Calculated properties

monoclinic Zn2MgO3 (Cc), (0 1 0)-oriented surface, terminated by Zn2O2 over MgZnO2 and, on the other side, terminated by MgZnO2 over MgZnO2 | r2SCAN | average surface formation energy: 1.25 J/m^2 | position of filled surface states above the valence band edge: 0.21 eV | tensile surface stress averaged over both faces and all in-plane directions: -0.9 N/m
monoclinic Ge2SeS3 (Cm), (2 0 -1)-oriented surface, terminated by S over Se and, on the other side, terminated by S over S and 2 Ge | r2SCAN+rVV10 | average surface formation energy: 0.12 J/m^2 | tensile surface stress averaged over both faces and all in-plane directions: -0.1 N/m
monoclinic Mn3WSc2 (C2/m), (2 0 -1)-oriented surface, terminated by Sc over W and, on the other side, terminated by 3 Mn over Sc | r2SCAN | average surface formation energy: 1.87 J/m^2 | tensile surface stress averaged over both faces and all in-plane directions: 0.2 N/m
SrCu3O4 (P4/mmm), (001) surface, ending in Cu3O4 over Sr and, on the other side, ending in Sr over Cu3O4 | r2SCAN | average surface formation energy: 0.81 J/m^2 | tensile surface stress averaged over both faces and all in-plane directions: -0.5 N/m
tetragonal Ru2CaGeP (I4mm), (1 0 1)-oriented surface, terminated by P over Ru and, on the other side, terminated by Ge over Ru | r2SCAN | average surface formation energy: 1.75 J/m^2 | tensile surface stress averaged over both faces and all in-plane directions: 1.2 N/m
Cu3Ta7O19 (P63/m), (10-10) surface, ending in half a plane of O over 3 O | r2SCAN | average surface formation energy: 1.17 J/m^2 | position of filled surface states above the valence band edge: 0.34 eV | tensile surface stress averaged over both faces and all in-plane directions: 1.6 N/m
TaNbB (Cmcm), (010) surface, ending in Ta over Ta and, on the other side, ending in Nb over B | r2SCAN | average surface formation energy: 3.27 J/m^2 | tensile surface stress averaged over both faces and all in-plane directions: 3.2 N/m
Ni3VTe2Se2 (Cmm2), (310) surface, ending in Se (out of TeSe) over Ni, Te (out of TeSe), NiV (out of Ni2V) and TeSe and, on the other side, ending in Ni (out of Ni2V) over Se (out of TeSe), Te (out of TeSe) and Ni2V | r2SCAN | average surface formation energy: 0.51 J/m^2 | tensile surface stress averaged over both faces and all in-plane directions: -0.1 N/m
tetragonal AuTa2 (P42/mnm), (0 0 1)-oriented surface, terminated by 4 Ta over Ta6Au5 and, on the other side, terminated by Ta6Au5 over 4 Ta | r2SCAN | average surface formation energy: 2.49 J/m^2 | tensile surface stress averaged over both faces and all in-plane directions: 3.4 N/m
orthorhombic RhMg4La (Pmma), (0 0 1)-oriented surface, terminated by Rh over 2 Mg and, on the other side, terminated by Mg over 2 Mg | r2SCAN | average surface formation energy: 0.92 J/m^2 | tensile surface stress averaged over both faces and all in-plane directions: 0.1 N/m